First-principles data

| compound | space group | theory | worst-axis ρ0λ [×10⁻¹⁶ Ω m²] | spin polarization P of the electric current [%] |
|---|---|---|---|---|
| NiRu2Pt8 | C2/m, No. 12 | DFT-r2SCAN | 11.2 | -6 |